r²SCAN+rVV10 run on KAgGaAlO₄ (No. 4) finished: magnetic moment per formula unit = 0.00 μB
GGA-PBEsol run on Ti2RuRh (Fm-3m) finished: magnetic moment per formula unit = 0.00 μB
GGA-PBEsol run on Ni2In-type MnCoGe finished: magnetic moment per formula unit = 2.78 μB
r²SCAN run on delta-AuSn (P63/mmc) finished: magnetic moment per formula unit = 0.00 μB
r²SCAN run on LuZrCN (R3m) finished: magnetic moment per formula unit = 0.00 μB
GGA-PBEsol run on Co₂Ni₂Pd (No. 166) (remark: another spin order may be lower) finished: magnetic moment per formula unit = 5.14 μB
r²SCAN run on Sr₃Pd₂ (No. 164) finished: magnetic moment per formula unit = 0.00 μB
r²SCAN+rVV10 run on LiRhSi₂O₆ (No. 15) finished: magnetic moment per formula unit = 0.00 μB
GGA-PBE run on Ta₂Cr₃CN₄ (No. 38) (remark: another spin order may be lower) finished: magnetic moment per formula unit = 0.91 μB
PBE+U run on LuEu₄Mo₂B₇ (No. 65) (remark: another spin order may be lower) finished: magnetic moment per formula unit = 28.35 μB
r²SCAN+rVV10 run on Ge₂SbTe₃Cl (No. 160) finished: magnetic moment per formula unit = 0.00 μB
HSE run on Cu7HfMo3O16(CO4) (P1) finished: magnetic moment per formula unit = 5.00 μB
GGA-PBEsol run on MoO2 (Fm-3m) finished: magnetic moment per formula unit = 2.00 μB
HSE06+D3 run on As₂Se₂S (No. 12) finished: magnetic moment per formula unit = 0.00 μB
r²SCAN+rVV10 run on Ga₂SnS₃ (No. 156) finished: magnetic moment per formula unit = 0.00 μB
r²SCAN+rVV10 run on ScTiCo4Al2 (P4/mmm) (remark: other calculations of this phase find no net moment) finished: magnetic moment per formula unit = 1.00 μB
r²SCAN run on CuZn8Ta15N32 (C2) finished: magnetic moment per formula unit = 0.00 μB
r²SCAN+rVV10 run on K₁₂Zn₆OTe₁₁ (No. 8) finished: magnetic moment per formula unit = 0.00 μB
r²SCAN+rVV10 run on Ba4CuAgBi2 (P4/mmm) finished: magnetic moment per formula unit = 0.00 μB
HSE06+D3 run on zinc-blende indium phosphide finished: magnetic moment per formula unit = 0.00 μB
r²SCAN+U run on spinel LiV₂O₄ finished: magnetic moment per formula unit = 3.00 μB
r²SCAN+rVV10 run on W6Fe7 (R-3m) finished: magnetic moment per formula unit = 0.00 μB
r²SCAN+U run on Cs₂CaV₂O₇ (No. 14) finished: magnetic moment per formula unit = 0.00 μB
SCAN run on rutile vanadium dioxide (No. 136) finished: magnetic moment per formula unit = 0.00 μB
HSE06+D3 run on KLa₂Cl₅ (No. 140) finished: magnetic moment per formula unit = 0.00 μB
r²SCAN run on CeCoC₂ (No. 38) finished: magnetic moment per formula unit = 0.00 μB
HSE run on Mg₃MnSn₂Br₁₈ (No. 2) (remark: another spin order may be lower) finished: magnetic moment per formula unit = 3.00 μB
r²SCAN+rVV10 run on IrTeF₇ (No. 2) finished: magnetic moment per formula unit = 0.00 μB
DFT-LDA run on V₃Fe₃Co₂ (No. 115) (remark: another spin order may be lower) finished: magnetic moment per formula unit = 7.71 μB
HSE run on Cu₃Co₄Ru (No. 8) (remark: another spin order may be lower) finished: magnetic moment per formula unit = 8.91 μB
r²SCAN run on Rb₂VF₅ (No. 71) (remark: another spin order may be lower) finished: magnetic moment per formula unit = 2.0 μB
r²SCAN+rVV10 run on Ni₂SeS (No. 57) finished: magnetic moment per formula unit = 0.00 μB